First-principles data

Ba2SiTe4 [P21/m] was studied in r²SCAN+rVV10, where its cell volume (Z = 2) equals 519.1 Å³ and its volume per atom equals 37.08 Å³.
Within PBEsol, SrCu2S2 [I4/mmm] is found to have a cell volume (Z = 2) of 171.4 Å³.
ZrHfSr2O6 [P4/mmm] was studied in PBEsol, where its cell volume equals 139.8 Å³, its number of formula units Z equals 1 and its volume per atom equals 13.98 Å³.
Al2Sc3N5 [R-3m] was studied in PET-OMat-S+D3(BJ) (machine-learned potential), where its cell volume (hexagonal axes) equals 300.8 Å³ and its number of formula units Z equals 3.